Calculated properties

Compound  Space group  Case  measured  Method  Remark  Result
NiBi$_2$O$_6$  P4$_2$/mnm  -  -  r2SCAN  -  formation energy relative to the convex hull 56 meV atom⁻¹; E$_{coh}$ 3.89 eV atom⁻¹; DOS at the Fermi level 0.13 per eV per atom; bare Sommerfeld coefficient 2.88 mJ/(mol K²); theoretical density 8.42 g/cc; formation energy with SOC -0.871 eV atom⁻¹
Au$_3$Rb$_3$Sb$_2$  R$\bar{3}$m  -  -  r2SCAN+rVV10  -  heat capacity C$_v$ at 50 K 134.4 J/(mol K); heat capacity C$_v$ at 100 K 175.2 J/(mol K); heat capacity C$_v$ at 200 K 192.8 J/(mol K); heat capacity C$_v$ at 298 K 196.0 J/(mol K); heat capacity C$_v$ at 600 K 198.4 J/(mol K); heat capacity C$_v$ at 1000 K 199.2 J/(mol K)
bulk AgAl  -  -  -  r2SCAN  -  relative volume of formation -0.383 %; Δ$_f$H -4.62 kJ/mol; E$_{hull}$ (compound itself excluded from the hull) -4.6 kJ/mol; elastic modulus 103 GPa; B 102 GPa; isotropic shear modulus G 39 GPa
Ba$_{11}$Sb$_{10}$  Immm  -  -  r2SCAN+rVV10  -  formation energy relative to the convex hull 0.0 meV atom⁻¹; E$_{coh}$ 3.76 eV atom⁻¹; DOS at the Fermi level 0.03 per eV per atom; bare Sommerfeld coefficient 1.3 mJ/(mol K²); theoretical density 5.50 g/cc; formation energy with SOC -1.265 eV atom⁻¹
hexagonal tricobalt nitride (Co3N)  -  +1.5% uniaxial strain along [0001], other dimensions held  -  PBEsol+DMFT  -  electronic specific-heat coefficient γ 46.36 mJ/(mol K²)
SnNi$_9$Hf$_2$  P$\bar{3}$m1  double counting: fixed, bands: pbesol, kelvin: 600  -  PBEsol+DMFT at 600 K with a fixed double counting  -  proportion of states on the magnetic ions at the poorer edge of the DMFT band gap, defined as 0 if the gap is absent or set by a broad band 0.00 %; electronic heat capacity coefficient by DMFT 6 mJ/(mol K²)
Co$_3$Cu$_2$O$_4$  Pca2$_1$  -  -  PET-OMat, harmonic, at constant volume, on a structure that the potential relaxed and DFT didn't  -  harmonic vibrational heat capacity at T = 298 K using a machine-learning force field (MLFF) 187.2 J/(mol K)
PdRh  I4$_1$/amd  -  -  PBEsol+DMFT  -  electronic specific-heat coefficient γ 10.326 mJ/(mol K²)
Co$_5$Cr$_2$V  I4/mmm  -  -  PBEsol+DMFT  -  electronic specific-heat coefficient γ 31.952 mJ/(mol K²)
B$_{37}$N$_{35}$  Pm  -  -  r2SCAN+rVV10, harmonic, at constant volume  -  harmonic phonon specific heat C$_{ph}$ at 298 K using the r2SCAN functional 706 J/(mol K)
Sr$_4$GeN$_4$  P2$_1$/c  -  -  r2SCAN  -  vibrational entropy at 50 K 22.5 J/(mol K); vibrational entropy at 100 K 72.9 J/(mol K); vibrational entropy at 200 K 166.5 J/(mol K); vibrational entropy at 298 K 237.6 J/(mol K); vibrational entropy at 600 K 380.7 J/(mol K); vibrational entropy at 1000 K 491.4 J/(mol K)
La$_6$Se$_5$S  C2/m  -  -  r2SCAN+rVV10  -  formation energy relative to the convex hull 3 meV atom⁻¹; E$_{coh}$ 5.80 eV atom⁻¹; DOS at the Fermi level 0.58 per eV per atom; bare Sommerfeld coefficient 16.4 mJ/(mol K²); theoretical density 6.31 g/cc
RhNiGd$_2$B$_2$N$_2$  P$\bar{4}$m2  -  -  r2SCAN  -  formation energy relative to the convex hull 0.0 meV atom⁻¹; E$_{coh}$ 6.23 eV atom⁻¹; DOS at the Fermi level 0.32 per eV per atom; bare Sommerfeld coefficient 6.08 mJ/(mol K²); theoretical density 8.93 g/cc
PdPtCu4  Cmcm  -  -  r2SCAN  -  formation energy relative to the convex hull 12 meV atom⁻¹; E$_{coh}$ 4.36 eV atom⁻¹; DOS at the Fermi level 0.30 per eV per atom; bare Sommerfeld coefficient 4.32 mJ/(mol K²); theoretical density 12.05 g/cc; formation energy with SOC -0.129 eV atom⁻¹
Nb$_2$SrO$_4$  Pbcm  -  -  first-order quasi-harmonic phonons in HSE06 (with r2SCAN's k-mesh correction)  -  HSE06 direction-averaged linear CTE at 300 K 6.1 10⁻⁶/K; mean α$_L$ (HSE06, 300–1000 K) 7.3 10⁻⁶/K; Grüneisen γ (300 K, HSE06) 1.23; isochoric temperature derivative of pressure at 300 K from the HSE06 hybrid functional 2.90 MPa/K; Reuss bulk modulus B$_R$ at 300 K (HSE06) 157.7 GPa; heat capacity at constant pressure at 300 K by HSE06 133.0 J/(mol K)
a-Si$_{0.84}$H$_{0.08}$N$_{0.08}$ (2.337 g/cc)  -  -  -  r2SCAN+rVV10  a learned potential made the glass  vibrational entropy (300 K) 2.20 k_B per atom; zero-point energy 76.1 meV atom⁻¹
N$_2$O$_4$ (dinitrogen tetroxide)  P2$_1$/c  -  -  r2SCAN+rVV10  -  vibrational entropy at 50 K 19.8 J/(mol K); vibrational entropy at 100 K 50.4 J/(mol K); vibrational entropy at 200 K 96.6 J/(mol K); vibrational entropy at 298 K 130.8 J/(mol K); vibrational entropy at 600 K 204.6 J/(mol K); vibrational entropy at 1000 K 270.0 J/(mol K)
Ni2CoS6  C2/m  -  -  r2SCAN+rVV10  -  formation energy relative to the convex hull 127 meV atom⁻¹; E$_{coh}$ 4.04 eV atom⁻¹; DOS at the Fermi level 0.27 per eV per atom; bare Sommerfeld coefficient 5.76 mJ/(mol K²); theoretical density 4.15 g/cc
Ni2Zn2Ge  P-3m1  -  -  PBEsol+DMFT  -  electronic specific-heat coefficient γ 5.345 mJ/(mol K²)
IrLaO$_5$  P$\bar{1}$  -  -  r2SCAN  -  formation energy relative to the convex hull 147 meV atom⁻¹; E$_{coh}$ 5.26 eV atom⁻¹; DOS at the Fermi level 0.15 per eV per atom; bare Sommerfeld coefficient 2.45 mJ/(mol K²); theoretical density 6.61 g/cc; formation energy with SOC -1.660 eV atom⁻¹
Pb$_4$ZrTi$_3$O$_{12}$ (PZT 25/75)  I4mm  -  -  r2SCAN  -  heat capacity C$_v$ at 50 K 102 J/(mol K); heat capacity C$_v$ at 100 K 206 J/(mol K); heat capacity C$_v$ at 200 K 342 J/(mol K); heat capacity C$_v$ at 298 K 406 J/(mol K); heat capacity C$_v$ at 600 K 470 J/(mol K); heat capacity C$_v$ at 1000 K 488 J/(mol K)
Mn$_3$Cs$_2$Se$_4$  Ibam  -  -  r2SCAN+rVV10  -  heat capacity C$_v$ at 50 K 101.7 J/(mol K); heat capacity C$_v$ at 100 K 166.5 J/(mol K); heat capacity C$_v$ at 200 K 206.1 J/(mol K); heat capacity C$_v$ at 298 K 216.0 J/(mol K); heat capacity C$_v$ at 600 K 222.3 J/(mol K); heat capacity C$_v$ at 1000 K 224.1 J/(mol K)
MnSc$_3$B$_7$  Cmcm  -  -  r2SCAN  -  formation energy relative to the convex hull 8 meV atom⁻¹; E$_{coh}$ 6.15 eV atom⁻¹; DOS at the Fermi level 0.30 per eV per atom; bare Sommerfeld coefficient 7.7 mJ/(mol K²); theoretical density 4.09 g/cc
Al$_{13}$Co$_4$  C2/m  -  Al13Co4 (orthorhombic, Pmn21): density = 3.966 g/cm³ (single crystal, X-ray)  r2SCAN  -  formation energy relative to the convex hull 49 meV atom⁻¹; E$_{coh}$ 4.16 eV atom⁻¹; DOS at the Fermi level 0.22 per eV per atom; bare Sommerfeld coefficient 8.8 mJ/(mol K²); theoretical density 4.11 g/cc
FeAlTeO6  P-31c  -  -  r2SCAN+U  -  heat capacity C$_v$ at 50 K 10.8 J/(mol K); heat capacity C$_v$ at 100 K 44.1 J/(mol K); heat capacity C$_v$ at 200 K 112.5 J/(mol K); heat capacity C$_v$ at 298 K 155.7 J/(mol K); heat capacity C$_v$ at 600 K 202.5 J/(mol K); heat capacity C$_v$ at 1000 K 216.0 J/(mol K)
a-Zn$_{0.69}$Ga$_{0.22}$In$_{0.09}$O$_{1.155}$  -  -  -  r2SCAN+rVV10  a learned potential made the glass  vibrational entropy (300 K) 2.75 k_B per atom; zero-point energy 60.7 meV atom⁻¹
Rh$_3$Sc$_3$Ge$_2$Si  P$\bar{6}$2m  -  -  PBEsol+DMFT  -  electronic specific-heat coefficient γ 8.838 mJ/(mol K²)
Co$_4$Hf$_2$P$_3$  P$\bar{6}$2m  -  -  r2SCAN  -  formation energy relative to the convex hull 0.0 meV atom⁻¹; E$_{coh}$ 5.59 eV atom⁻¹; DOS at the Fermi level 0.36 per eV per atom; bare Sommerfeld coefficient 7.65 mJ/(mol K²); theoretical density 10.16 g/cc; formation energy with SOC -0.942 eV atom⁻¹
V3Ta2Al  P4/mmm  -  -  PBEsol+DMFT  -  electronic specific-heat coefficient γ 16.890 mJ/(mol K²)
NiCuZnGa  P4mm  -  -  r2SCAN  -  formation energy relative to the convex hull 69 meV atom⁻¹; E$_{coh}$ 3.41 eV atom⁻¹; DOS at the Fermi level 0.33 per eV per atom; bare Sommerfeld coefficient 3.08 mJ/(mol K²); theoretical density 8.72 g/cc
NbS$_3$Br  C2/m  -  -  r2SCAN+rVV10  -  formation energy relative to the convex hull 39 meV atom⁻¹; E$_{coh}$ 4.35 eV atom⁻¹; DOS at the Fermi level 0.31 per eV per atom; bare Sommerfeld coefficient 3.70 mJ/(mol K²); theoretical density 4.08 g/cc
Hg$_2$Ag$_3$AsI$_4$  I$\bar{4}$m2  temperature: 600  -  PET-MAD, anharmonic (SCPH), on a structure that the potential relaxed and DFT didn't  -  vibrational contribution to the free energy at 600 K by SCPH with a machine-learned force field (MLFF) -288.8 meV atom⁻¹; MLP-based SCPH phonon entropy S$_{ph}$ at 600 K 714 J/(mol K); anharmonicity score at 600 K for classical nuclei from SCPH with an ML potential 0.53